DFT results

orthorhombic CsSb(SO4)2 [P2_12_12_1] | r²SCAN | effective mass of electrons: 1.70 m0
orthorhombic KCeUS4 [Imma] | r2SCAN+rVV10 | effective mass of electrons: 4.30 m0
tetragonal Cs3GeF7 [P4/mbm] | r²SCAN | effective mass of electrons: 0.57 m0
tetragonal Cs5Br4Cl [I4/mmm] | r2SCAN+rVV10 | effective mass of electrons: 0.39 m0
rhombohedral Sc6InGaN8 [R3m] | PBEsol | effective mass of electrons: 0.39 m0
trigonal HfVAt6 [P-31m] | r2SCAN+rVV10 | effective mass of electrons: 1.70 m0
trigonal Mg2SiO4 [P-3m1], biaxially strained by -2.4% in the (0001) plane | HSE06 | effective mass of electrons: 0.42 m0
orthorhombic Y3GaS6 [Cmc2_1] | PBEsol (remark: doubtful) | effective mass of electrons: 0.57 m0
BaSrZr2O6 [P4mm], on the lattice of BaSrTi2O6 | MS2 | effective mass of electrons: 0.47 m0
Hf2S2TeSe, 2D sheet | r²SCAN | effective mass of electrons: 0.55 m0
4H-Ge [P63/mmc] | r²SCAN | effective mass of electrons: 0.12 m0; vs experiment: Ge (Fd-3m): electron mass = 1.64 m_e (heavy electrons (larger of two masses))
triclinic C8H8N2O2 [P-1] | r2SCAN+rVV10 | effective mass of electrons: 2.10 m0